First-principles data

With r²SCAN+rVV10, we obtain for Tl3BiS3 in P21/m a me* (6° from c*) of 0.22 m_e, a conduction-band effective mass along b of 0.50 m_e and a me* at 6° from a of 0.82 m_e.
With r²SCAN+rVV10, we obtain for Ag2CdSnTe4 in I-42m, no. 121 an effective mass of electrons in the (001) plane of 0.047 m_e and a me*[001] of 0.057 m_e.
With r²SCAN+rVV10, we obtain for Ba2CuBr6 in P21/c, no. 14 a me* (14° from c*) of 8.6 m_e, a me* at 14° from a of 21 m_e and a conduction-band effective mass along b of 26 m_e.
Calculations on Tl6CdF8 in R-3 with r²SCAN yield an effective mass of electrons in the (001) plane of 0.93 m_e and a me*[001] of 1.7 m_e.
With r²SCAN, we obtain for lanthanum metaphosphate (LaP3O9) in C2221, no. 20 a me*[001] of 6.5 m_e.
Calculations on BaAg2HfS4 in I222 with r²SCAN+rVV10 yield an electron effective mass along a of 0.62 m_e, a me*[001] of 0.74 m_e and a conduction-band effective mass along b of 1.1 m_e.
With r²SCAN, we obtain for ScPO4 in P6422 an effective mass of electrons in the (001) plane of 4.1 m_e and a me*[001] of 3.4 m_e.
With r²SCAN+rVV10, we obtain for RbCoZrSe3 in P21/m a conduction-band effective mass along b of 0.31 m_e, an electron eff. mass (17° off the (100) normal) of 0.98 m_e and a conduction-band effective mass at 17° from the c axis of 3.2 m_e.